crystal, space group, functional, ⟨V_Bader⟩(La) [Å3], ⟨V_Bader⟩(Cu) [Å3], ⟨V_Bader⟩(Zn) [Å3]
tetragonal LaCu3Zn, No. 107, r²SCAN, 22.0, 16.5, 16.7